First-principles data

Crystal & Space group & Method & B$_{0}$ [GPa] & experiment \\
\hline
Mn$_{3}$B & #86 & r²SCAN & 152 & - \\
RbCaSbBr$_{6}$ & #163 & PET-OMat-S (machine-learned potential) & 10 & - \\
ZnCoON & #129 & r²SCAN & 156 & - \\
Sr2CdO2Br2 & C2/m & MACE-MPA-0 (machine-learned potential) & 39 & - \\
Ag$_{2}$CdSnSe$_{3}$S & #7 & r²SCAN+rVV10 & 43 & - \\
RhPt$_{4}$Cu$_{7}$ & #164 & PBEsol & 218 & - \\
wurtzite zinc monoxide & #186 & rev-vdW-DF2 & 136 & bulk modulus 142.4 GPa (wurtzite) \\
LaBi$_{2}$Cu$_{3}$O$_{3}$S$_{3}$ & #59 & r²SCAN & 91 & - \\
Y$_{4}$IrTeSe$_{2}$ & #10 & r²SCAN+rVV10 & 69 & - \\
Bi$_{2}$O$_{5}$ & #15 & MACE-MPA-0 (machine-learned potential) & 71 & - \\
BiGaO$_{3}$ & #54 & r²SCAN & 94 & - \\
Mg$_{3}$GaBi$_{2}$ & #12 & r²SCAN+rVV10 & 45 & - \\
Cd$_{3}$PCl$_{3}$ & #6 & PBEsol & 19 & - \\
Y$_{2}$ScRh & #44 & r²SCAN & 62 & - \\
Al$_{2}$V$_{4}$O$_{9}$ & #165 & r²SCAN & 228 & - \\
OsSbS & #14 & r²SCAN & 160 & - \\
Be$_{13}$Si$_{3}$B$_{6}$C$_{2}$ & #217 & r²SCAN & 172 & - \\
rhodium orthovanadate & #12 & r²SCAN+U & 179 & - \\
Y2LaCu & P4mm & PBEsol & 46 & - \\
Nb$_{3}$Ni$_{4}$ & #139 & MACE-MPA-0 (machine-learned potential) & 159 & - \\
Rb2AuBi & Cmcm & r²SCAN+rVV10 & 17 & - \\
ordered CdTe$_{0.75}$S$_{0.25}$ & #31 & r²SCAN+rVV10 & 47 & - \\
Ag$_{3}$Cd$_{2}$BiO$_{6}$ & #12 & MACE-MPA-0 (machine-learned potential) & 83 & - \\
AISe & #166 & PBEsol & 74 & AgInSe2 (chalcopyrite, I-42d): bulk modulus 42 GPa \\